WO2Cl2 (tungsten dichloride dioxide) (Pmc21), Cl-site vacancy
functional: DD-RSH-CAM
remark: further charges may be stable
(1+/0) level relative to the valence band maximum: 3.26 eV
donor ionization energy (1+/0): 1.38 eV

Tl3Cu3V2S8 (C2)
functional: r²SCAN
energy above hull (E_hull): 0.0 meV atom⁻¹
atomisation energy per atom: 3.92 eV per atom
mass density: 5.14 g/cm^3
formation energy with SOC: -0.708 eV per atom

tetragonal spinel lithium zinc niobate (P4322)
functional: r²SCAN
r2SCAN band gap before spin-orbit correction: 3.43 eV

Zn4PF5 (P31m)
functional: r²SCAN+rVV10
ΔE_f: -1.87 eV per atom

La2Co2Si (C2/c)
functional: r²SCAN
ΔE_f: -0.28 eV per atom

YRhGa4Al (P4/mmm)
functional: r²SCAN
G: 57.4 GPa
elastic modulus: 144 GPa
Poisson's ratio ν: 0.25
mass density: 6.58 g/cm^3
B: 97.6 GPa
universal elastic anisotropy index: 0.21

SrZn2F6 (C2/m), neutral Zn-site vacancy, 36-atom simulation cell
functional: vdW-DF-C09
maximum spin magnetic moment on a single atom: 0.222 μ_B

BaMnOsO6 (P-31c)
functional: GGA-PBEsol
volume per atom: 14.1 A^3/atom

AgB2S4O16 (P-1)
functional: r²SCAN
gravimetric heat capacity at constant volume (298 K): 0.650 J/g·K

MgBe3Se4 (P-43m)
functional: LDA
ΔE_f: -0.85 eV per atom

GdMo2Al4 (I4/mmm)
functional: r²SCAN
Im ε_inter at ħω = 0.5 eV: 52
Im ε_inter at ħω = 0.75 eV: 49
Im ε_inter at ħω = 1 eV: 30
Im ε_inter at ħω = 1.25 eV: 24
Im ε_inter at ħω = 1.5 eV: 23
Im ε_inter at ħω = 2 eV: 17

Sc(TeO3)F (Pnna)
functional: r²SCAN
gravimetric heat capacity at constant volume (298 K): 0.492 J/g·K

TiRuFeGe (F-43m), +3% axial strain in the [001] direction
functional: TASK
remark: doubtful: the gap is so narrow that the bands may be crossed or inverted
calculated band gap: 0.14 eV

Sr2NpTiO6 (C2/m)
functional: r²SCAN
volume per atom: 13.9 A^3/atom

PbTiSiO5 (C2/c)
functional: r²SCAN + SOC
valence-band spin splitting Δ_v: 0.00 meV
linear spin-splitting coefficient for holes: 0.00 eV Å
conduction-band spin splitting: 0.00 meV
conduction band spin splitting parameter α_c: 0.00 eV Å

Ta5Mo4Mn (P4/mmm)
functional: r²SCAN
ΔE_f: -0.16 eV per atom

t-lanthanum vanadate
functional: HSE
ε_inf: 3.70
refractive index: 1.92
optical birefringence: 0.194
normal-incidence reflectivity from ε_∞: 0.100
α_e: 10.3 Å³ per formula unit

HfAs8O18 (C2/c)
functional: r²SCAN
mean atoms-in-molecules (AIM) basin volume for Hf: 9.7 Å^3
mean atoms-in-molecules (AIM) basin volume for As: 12.0 Å^3
mean atoms-in-molecules (AIM) basin volume for O: 14.6 Å^3

Ba3CoO5 (P4/ncc)
functional: r²SCAN
volume per atom: 17.2 A^3/atom

InMoO4 (P-3m1)
functional: r²SCAN+U
hydrostatic pressure coefficient of the energy gap: -268 meV/GPa
calculated ∂E_g/∂(ln V): 9.14 eV
calculated direct-gap volume deformation potential a_V: 8.70 eV
B: 34.1 GPa

PdGa2F5 (P4/mmm)
functional: PBEsol+DMFT
largest lasting magnetic moment of any d shell in the paramagnetic regime: 0.808 μ_B
max. instantaneous d moment: 1.165 μ_B

Y2CrO6 (0 0 1) surface (C2/c), YO-terminated, with O beneath
functional: r²SCAN
calculated electronic band gap of the surface: 1.50 eV

ScNi2Sn (P63/mmc)
functional: r²SCAN
Ni quadrupolar coupling magnitude: 15.4 MHz
frequency of the uppermost Ni NQR line: 7.70 MHz
electric field gradient V_zz at Sn: 19.9 ×10²¹ V/m²
Sn-site field-gradient asymmetry parameter: 0.00

La2CrC2 (P42/mnm)
functional: r²SCAN
magnon bandwidth W: 349 meV

Mg3AuZn (Imma)
functional: r²SCAN
Im ε_inter at ħω = 0.5 eV: 110
Im ε_inter at ħω = 0.75 eV: 59
Im ε_inter at ħω = 1 eV: 45
Im ε_inter at ħω = 1.25 eV: 34
Im ε_inter at ħω = 1.5 eV: 26
Im ε_inter at ħω = 2 eV: 20

VO2 (Pmma)
functional: r²SCAN+U
J_s: 0.39 T

CuNiTe3 (Cmc21)
functional: r²SCAN
remark: metallic, and in good metals electrons carry most of the heat
ratio of bulk to shear moduli (K/G): 2.58
longitudinal speed of sound: 3.58 km s⁻¹
transverse sound velocity: 1.81 km s⁻¹
mean acoustic wave velocity: 2.03 km s⁻¹
Debye temperature θ_D: 215 K
κ_L,min: 0.51 W/m-K

PdGeTeO6 (P-31c)
functional: HSE
calculated smallest direct band-gap energy E_g,dir: 3.45 eV

Zr6RuPd (I4/mmm)
functional: r²SCAN
Im ε_inter at ħω = 0.5 eV: 96
Im ε_inter at ħω = 0.75 eV: 54
Im ε_inter at ħω = 1 eV: 40
Im ε_inter at ħω = 1.25 eV: 36
Im ε_inter at ħω = 1.5 eV: 30
Im ε_inter at ħω = 2 eV: 25

SnS0.5O1.5 (P42/mnm), random alloy
functional: HSE
remark: The cell didn't keep the structure that is given, since its atoms moved up to 1.2 Å from their sites, so its values are those of a distorted form
calculated band gap: 0.85 eV

C12H36AlCl3O6S6 (R-3)
functional: r²SCAN+rVV10
Al 3p electron count per atom (filled states): 0.8
occupied Al 3p band center relative to the valence band maximum: -6.66 eV
H 1s electron count per atom (filled states): 0.6
occupied H 1s band center relative to the valence band maximum: -5.22 eV
C 2p electron count per atom (filled states): 3.4
occupied C 2p band center relative to the valence band maximum: -5.11 eV

HfZrSnSe6 (R3)
functional: vdW-DF-cx
DOS within ~0.4 eV of E_F: 0.264 states/eV per atom